Computed values

Compound  Symmetry  Case  Functional  Remark  Result
Ge2 O7 Sr2 Zn1  P-421m, tetragonal  -  r2SCAN  signs depend on the cell's orientation  ions' part of the Pockels coefficient (r41) 0.88 pm/V; ions' part of the Pockels coefficient (r63) 0.05 pm/V
Be1 Cu2 S4 Sn1  I-42m, tetragonal  F_{S} center, growth conditions most conducive to defect formation  r2SCAN with HSE06 band edges  -  formation energy with Fermi level at valence band top (charge -1) 2.23 eV
Fe2 Pd1 Rh5  I4/mmm, tetragonal  -  r2SCAN  -  log moment slope with log volume 0.57; hydrostatic bulk modulus 235 GPa
Cu1 Rb2 S4 V1  Fddd, orthorhombic  -  r2SCAN+rVV10 and r2SCAN  -  hole Frohlich coupling 4.05; hole polaron binding 83 meV; mean longitudinal polar phonon 20 meV
Sc2GeSe  Cmcm  -  r2SCAN  -  shear modulus 55 GPa; Young's modulus 138 GPa
O5 Pb3 S1  Cmc21, orthorhombic  -  r2SCAN+rVV10  -  field gradient Vzz (S) -19.7 ×10²¹ V/m²; field gradient's asymmetry (S) 0.06; quadrupole coupling size (S) 33.1 MHz; highest NQR line (S) 16.6 MHz
Y5AgZn4  P4/mmm  -  r2SCAN  -  bulk modulus 67 GPa
B4 Co2 La1 Ru2 Y1  C222, orthorhombic  +0.75% uniaxial deformation along [100]  r2SCAN+SOC  -  volume 14.0 Å³ per atom
Rb2Li4PSb  Pmm2  -  mBJ  -  electron effective mass 0.35 electron masses
PbO  Cmcm  -  r2SCAN+rVV10  has imaginary modes  most imaginary phonon frequency -127 cm-1; highest phonon frequency 526 cm-1; highest longitudinal phonon frequency at gamma 526 cm-1
Ag1 Ca5 O6  C2/m, monoclinic  -  r2SCAN  -  magnetic moment 0.00 μB per atom
Ag1 Au1 Ba6 Rh1  P-31c, trigonal  -  r2SCAN  -  formation energy -0.33 eV per atom
BaIn(BF4)F2  P1  -  r2SCAN  -  largest Pockels coefficient 5.86 pm/V; largest n3r 24.0 pm/V; largest n3r over the permittivity along the field 3.14 pm/V
In1 La1 Mg1 Sr1  P4mm, tetragonal  -  r2SCAN  -  mean Bader charge (Sr) 1.22 e; mean Bader charge (La) 0.99 e; mean Bader charge (Mg) -0.72 e; mean Bader charge (In) -1.49 e
As6 C6 Mn2 Ru1  P-31m, trigonal  -  HSE06  not the ground state  calculated band gap 0.80 eV
Co1 Eu1 H6 Na1  F-43m, cubic  -  HSE06  -  calculated least direct gap 1.45 eV